r2SCAN+rVV10 predicts that amorphous Al54Y24Si22 oxide (remark: a learned potential made the glass) has a vibrational entropy at 300 K of 1.84 k_B per atom and a ZPVE of 87.4 meV per atom.
DFT (r2SCAN) predicts that Ni14AlSb (space group #123) has a formation energy relative to the convex hull of 45 meV per atom, a cohesive energy (E_coh) of 4.55 eV atom⁻¹, a density of states at the Fermi level of 1.12 per eV per atom, a bare Sommerfeld coefficient of 42.1 mJ/(mol K²), a mass density of 9.01 g/cm^3 and a ΔH_f (incl. SOC) of -0.092 eV atom⁻¹.
DFT (r2SCAN) predicts that MnFeB2 (space group #11) has a formation energy relative to the convex hull of 23 meV per atom, a cohesive energy (E_coh) of 5.43 eV atom⁻¹, a density of states at the Fermi level of 0.41 per eV per atom, a bare Sommerfeld coefficient of 3.84 mJ/(mol K²) and a mass density of 6.67 g/cm^3.
DFT (r2SCAN) gives Au10In3 a relative volume of formation of -6.59 %, an enthalpy of formation from the elements of -165 kJ/mol, an energy above the convex hull of competing phases of -1.6 kJ/mol, a Young modulus of 48.6 GPa, a bulk modulus of elasticity of 131 GPa and a modulus of rigidity of 17 GPa.
PBEsol+DMFT gives NbIrCuAl (space group #216) a Sommerfeld parameter γ of 0.392 mJ/(mol K²).
PBEsol+DMFT predicts that VWMnGe (space group F-43m) (remark: not the ground state) has a Sommerfeld parameter γ of 14.844 mJ/(mol K²).
DFT (r2SCAN) gives LaTiSbO6 (space group P312) a S_vib(50 K) of 14.4 J/(mol K), a S_vib(100 K) of 47.7 J/(mol K), a S_vib(200 K) of 117.0 J/(mol K), a S_vib(298 K) of 177.3 J/(mol K), a S_vib(600 K) of 311.4 J/(mol K) and a S_vib(1000 K) of 420.3 J/(mol K).
r2SCAN+rVV10 gives amorphous Si60C27N13 at 2.200 g/cm³ (remark: a learned potential made the glass) a vibrational entropy at 300 K of 1.68 k_B per atom and a ZPVE of 87.8 meV per atom.
PBEsol+DMFT predicts that Y2Pt3PdAl2 (space group P3m1) has a Sommerfeld parameter γ of 10.104 mJ/(mol K²).
PBEsol+DMFT gives ZrNi2B2 (space group #139) a Sommerfeld parameter γ of 7.740 mJ/(mol K²).
DFT (r2SCAN) predicts that hexagonal zirconium monoxide (ZrO) (space group #189) has a S_vib(50 K) of 1.0 J/(mol K), a S_vib(100 K) of 6.8 J/(mol K), a S_vib(200 K) of 22.6 J/(mol K), a S_vib(298 K) of 37.0 J/(mol K), a S_vib(600 K) of 67.8 J/(mol K) and a S_vib(1000 K) of 92.2 J/(mol K).
r2SCAN+rVV10 gives Sr2CdAs2 (space group #36) a heat capacity at constant volume (50 K) of 54.0 J/(mol K), a heat capacity at constant volume (100 K) of 96.0 J/(mol K), a heat capacity at constant volume (200 K) of 116.5 J/(mol K), a heat capacity at constant volume (298 K) of 121.0 J/(mol K), a heat capacity at constant volume (600 K) of 123.5 J/(mol K) and a heat capacity at constant volume (1000 K) of 124.5 J/(mol K).